{"formula": "LaMg2H7", "sg": "P41212, #92", "xc": "r²SCANh", "H2 removal energy averaged over the entire H2 content [eV per molecule]": 1.15, "total releasable H2 content by weight [%]": 3.63}